First-principles data

We ran r2SCAN+rVV10 on Cs2KAs [P63/mmc, No. 194] and found that its conventional cell volume (8 atoms) is 342.6 Å³.

We ran PET-OMAD-S+D3(BJ) (machine-learned potential) on BN [F-43m, No. 216] and found that its conventional cell volume (Z = 4) is 46.32 Å³.

When CsLiCd3O4 [Cm, No. 8] is calculated with r2SCAN, the conventional cell volume is 864.5 Å³ and the number of formula units Z is 6.

When NiIn2 [I4/mcm, No. 140] is calculated with PBEsol, the conventional cell volume (Z = 4) is 217.2 Å³.

We ran PBE on LuCuHgSe3 [P63mc, No. 186] and found that its conventional cell volume is 303.5 Å³ and its number of formula units Z is 2.

When CaMoB4 [P6/mmm] is calculated with r2SCAN, the conventional cell volume (Z = 1) is 60.15 Å³.

We ran HSE06 on ramsdellite TiO2 [Pnma] and found that its conventional cell volume is 136.3 Å³ and its number of formula units Z is 4.

When ZrSi3C4 [Amm2, No. 38] is calculated with PET-OMAD-S (machine-learned potential), the conventional cell volume is 188.9 Å³ and the number of atoms in the cell is 16.

When Cs4Au2SbP [Amm2, No. 38] is calculated with r2SCAN, the conventional cell volume is 623.2 Å³ and the number of atoms in the cell is 16.

When BaIrRhSi2 [I-4m2] is calculated with PBEsol, the conventional cell volume is 196.5 Å³, the number of formula units Z is 2 and the volume per atom is 19.65 Å³.

We ran r2SCAN on Co2WAl [P4/mmm] and found that its conventional cell volume is 49.52 Å³, its number of atoms in the cell is 4 and its volume per atom is 12.38 Å³.

We ran r2SCAN on Ag [Cmcm, No. 63] and found that its conventional cell volume (8 atoms) is 138.4 Å³ and its volume per atom is 17.30 Å³.

We ran r2SCAN on Ca3Mg2In4 [C2/m, No. 12] and found that its conventional cell volume (Z = 2) is 483.8 Å³.

When Ni9O10 [C2/m] is calculated with r2SCAN+U, the conventional cell volume is 357.6 Å³ and the number of atoms in the cell is 38.

When Cd4ZnSe4Te [R3m, No. 160] is calculated with MACE-MPA-0+D3(BJ) (machine-learned potential), the conventional cell volume (hexagonal axes, 30 atoms) is 864.1 Å³.

We ran MACE-MPA-0 (machine-learned potential) on YAlO3 [I4/mcm] and found that its conventional cell volume is 206.5 Å³ and its number of formula units Z is 4.